Computed values

| Formula | Symmetry | Case | Functional | Remark | Result |
|---|---|---|---|---|---|
| CsNpV2O8 | C2/m | - | r²SCAN shifted to the HSE06 gap | - | computed onset–gap separation (E_onset − E_gap) 0.00 eV; photon energy at which the direct absorption coefficient reaches 10 μm⁻¹ 4.35 eV; 589 nm absorption coefficient due to k-conserving transitions 0.00 per μm; ideal solar cell efficiency for a 0.5 μm thick absorber with direct absorption only 9.9 % |
| LaCrO4 | I41/amd | - | r²SCAN+U | - | largest site-resolved magnetic moment 0.75 Bohr magnetons; magnetisation μ_0M 0.00 T; energy change from FM to the most stable non-FM ordering -9 meV per magnetic atom |
| Ag2NbO2(PO4) | C2/m | - | DFT-r2SCAN | - | shortest P–O bond length 1.52 Å; shortest Nb–O bond length 1.78 Å; shortest Ag–O bond length 2.27 Å |
| HfTa2B4(100) | Immm | - | DFT-r2SCAN | - | surface energy 3.49 J m-2 |
| Cu2TeCl6 | R-3 | - | r²SCAN+rVV10 | - | computed E_g^dir (with SOC) 1.40 eV |
| spinel ZnGa2O4 | Fd-3m | Mg_Ga center | r²SCAN with HSE06 band edges | further charges may be stable | transition level ε(0/1-) measured from the VBM 0.95 eV; transition level ε(0/1-) measured down from the CBM 3.45 eV |
| AgPtF6 | C2/c | - | DFT-r2SCAN | - | conduction-band density-of-states effective mass 11 m₀; conduction band effective density of states N_c at room temperature 9.3e+20 cm^-3; ΔE to next CB (same spin) 0.00 eV; m_h 4.7 m₀; valence band DOS mass 4.5 m₀; 300 K effective density of valence-band states N_V 2.4e+20 cm^-3 |
| Ni3Si | Pm-3m | - | r²SCAN+rVV10 | - | ⟨ε_2^inter⟩ (λ = 800–2500 nm) 52.2; average 700–1350 nm optical absorption per particle volume for a small spherical nanoparticle in water 2.16 μm² per μm³; average 400–700 nm optical absorption per particle volume for a small spherical nanoparticle in water 15.7 μm² per μm³ |
| cubic La2Hf2O7 (110)/cubic C (110) interface | - | - | r²SCAN+rVV10 with HSE06 band edges | - | ΔE_v (La2Hf2O7 relative to C) -1.48 eV; ΔE_c (La2Hf2O7 relative to C) -0.885 eV |
| Ba4Ir2O9 | P-3m1 | at 300 K | DFT-r2SCAN | - | phonon frequency below which 50% of the heat is carried 47 cm-1; phonon frequency below which 90% of the heat is carried 142 cm-1 |
| Dy2OS2 | P21/c | vanadium substituting for Dy, 4e site (0.08, 0.14, 0.32) | r²SCAN with HSE06 band edges | - | emission bandwidth at room temperature for hole capture by a center of charge -1 0.53 eV |
| TiFeSb | F-43m | double counting: fixed, bands: r2scan, kelvin: 600 | r²SCAN+DMFT at 600 K with a fixed double counting, paramagnetic | - | DMFT gap in the paramagnetic phase 0.0 eV; maximum single-axis long-lived local moment of the paramagnetic phase from DMFT 1.03 Bohr magnetons; maximum root-mean-square z component of the instantaneous local moment in DMFT 1.87 Bohr magnetons |
| RaAl2Sb2O7 | R32 | - | DFT-r2SCAN | - | cell volume per atom 17.8 Å^3/atom |
| Hf2IrAl3(11-23) | R-3m | - | DFT-r2SCAN | - | WF 4.14 eV |
| RbEuP4O12 | P21/c | - | DFT-r2SCAN | - | mean atoms-in-molecules (AIM) basin volume for Rb 27.0 Å3; mean atoms-in-molecules (AIM) basin volume for Eu 14.6 Å3; mean atoms-in-molecules (AIM) basin volume for P 2.9 Å3; mean atoms-in-molecules (AIM) basin volume for O 15.9 Å3 |
| Sr3Zr2Ti(BO3)6 | P-1 | - | DFT-r2SCAN | - | ΔH_f -3.13 eV/atom |
| In4GeSe4 | Pa-3 | (100) surface | r²SCAN+rVV10 | - | surface energy 0.64 J m-2 |
| GdYBiSc3O6(O2)3 | P1 | - | DFT-HSE06 | - | computed band-gap energy 4.41 eV |
| PdPtSn2S8 | P-1 | +2.4% biaxial strain parallel to (100) | PET-MAD-S 1.6+D3(BJ) (machine-learned potential) | without LO-TO splitting | highest Γ-point phonon frequency 333 cm-1 |
| Ga2Al2Sb2O9 | Pbam | at 600 K | DFT-r2SCAN | - | thermal-conductivity-weighted median phonon group velocity 3.1 km s⁻¹ |
| K2CoV2O7 | P-421m | at 300 K | r²SCAN+U | - | phonon frequency below which 90% of the heat is carried 254 cm-1 |
| BeNa2F4 | I-42m | - | DFT-PBEsol | - | ΔH_f -2.93 eV/atom |
| YZn2Al | Amm2 | - | PET-OMat-S (machine-learned potential) | without LO-TO splitting | highest Γ-point phonon frequency 348 cm-1 |
| LaZrFe10 | Pmmm | - | DFT-r2SCAN | - | total magnetic moment per atom 1.97 μB/atom |
| Rb2WI2Br4 | I4/mmm | - | DFT-HSE06 | - | computed direct band gap 1.18 eV |
| P63/mcm Ti5Si3(10-10) on Fm-3m GeTe(110) | - | - | r²SCAN+rVV10 | this method failed a lab check: work of separation | interfacial work of separation 2.89 J m-2 |
| La2(CN2)3 | C2/c | - | DFT-r2SCAN | - | shear modulus 34 GPa; Young modulus 89 GPa |
| Rh5Ge3(010) | Pbam | terminated by half a plane of RhGe, with Rh beneath | DFT-r2SCAN | - | direction-averaged surface stress (tensile positive) 2.1 N/m |
| Ga (010) on a La2O3 (0001) substrate | - | - | r²SCAN+rVV10 with HSE06 band edges | - | φ_Bn 1.87 eV |
| CdHg2SeO6 | P-1 | N_O center (site 1 of 6), site fraction 1/24 | DFT-HSE06 | - | lattice parameter along the a axis 6.896 Å; length of lattice vector b 7.215 Å; c-axis lattice parameter 7.677 Å; mean shortest interatomic distance from the doping site 1.758 Å; per-atom volume change ΔV/V_0 0.615 % |
| fergusonite LuNbO4 | - | 300 K | DFT-r2SCAN | - | lattice thermal conductivity (κ_l) along [100] 5.4 W/m·K; lattice thermal conductivity along the b axis 4.0 W/m·K; κ_lat (c axis) 5.2 W/m·K |
| CoGa3 on SiGe (100) | - | - | DFT-r2SCAN | - | interface energy 0.80 J m-2 |